DFT-PBE gives Heusler Co2FeSi a net magnetic moment of 5.46 μB/formula unit.
DFT-r2SCAN gives TiCu (P4mm, no. 99) a net magnetic moment of 0.00 μB/formula unit.
DFT-r2SCAN predicts that NaNi2O4 (P2/m) (remark: the magnetic order is undecided) has a net magnetic moment of 1.00 μB/formula unit.
DFT-HSE06 gives BaNd2NiO5 (Immm, no. 71) (remark: 4f moments left out) a net magnetic moment of 0.00 μB/formula unit.
SCAN predicts that TiBiFe2O6 (R3) (remark: not the ground state) has a net magnetic moment of 9.0 μB/formula unit.
DFT-r2SCAN predicts that YbYAs (I4/mmm, no. 139) has a net magnetic moment of 0.61 μB/formula unit.
MGGAC gives MnAsSe4 (P-1, no. 2) (remark: another spin order may be lower) a net magnetic moment of 2.40 μB/formula unit.
DFT-r2SCAN predicts that Ba2CuO2I (Pmmn, no. 59) has a net magnetic moment of 0.00 μB/formula unit.
PW91 gives CdMnTe2 (Cmmm, no. 65) a net magnetic moment of 0.00 μB/formula unit.
DFT-r2SCAN gives CrMnCo4GaSn (P4/mmm) (remark: the magnetic order is undecided) a net magnetic moment of 8.51 μB/formula unit.
r2SCAN+rVV10 predicts that Ba2In4Ga2S11 (P1, no. 1) has a net magnetic moment of 0.00 μB/formula unit.
DFT-r2SCAN predicts that SrLa2O3(O2) (P63/mmc, no. 194) has a net magnetic moment of 0.00 μB/formula unit.
SOGGA predicts that TiCo2Ge (Pm-3m) (remark: another spin order may be lower) has a net magnetic moment of 1.71 μB/formula unit.
WC predicts that PbRuO3 (Pm-3m) (remark: another spin order may be lower) has a net magnetic moment of 1.31 μB/formula unit.
DFT-r2SCAN predicts that Sr4ThC9 (Im-3m, no. 229) has a net magnetic moment of 0.00 μB/formula unit.
TASK predicts that Fe2PdNi2 (P4/mbm, no. 127) (remark: another spin order may be lower) has a net magnetic moment of 8.13 μB/formula unit.
DFT-r2SCAN predicts that KCu3Te3 (Pm-3n, no. 223) has a net magnetic moment of 0.00 μB/formula unit.
DFT-r2SCAN predicts that CuIn3Sb2Te2 (P-4m2, no. 115) has a net magnetic moment of 0.00 μB/formula unit.
r2SCAN+rVV10 predicts that NdTiTe3 (Cmcm) (remark: 4f moments left out) has a net magnetic moment of 0.3 μB/formula unit.
r2SCAN+rVV10 predicts that Ti2SnO6 (Pbcn, no. 60) has a net magnetic moment of 0.00 μB/formula unit.
DFT-PBE predicts that Heusler Co2FeSn (Fm-3m) has a net magnetic moment of 5.71 μB/formula unit.
DFT-r2SCAN predicts that Ta4CrFe3 (I4/mmm, no. 139) (remark: another spin order may be lower) has a net magnetic moment of 2.11 μB/formula unit.
AM05+U gives EuRuIrGe2 (F222, no. 22) (remark: another spin order may be lower) a net magnetic moment of 7.03 μB/formula unit.
DFT (LDA) predicts that B20 CoSi (P213) has a net magnetic moment of 0.00 μB/formula unit.